[vdW-DF-cx] CsIF₆ (cesium hexafluoroiodate(V)) (space group R3̄): calculated density = 3.93 g/cm^3, signed distance to the hull of all other phases (positive above) = -35 meV atom⁻¹
[r²SCAN] ordered Mg₀.₅Zn₀.₅O (space group P4/mmm): volume = 9.5 Å³/atom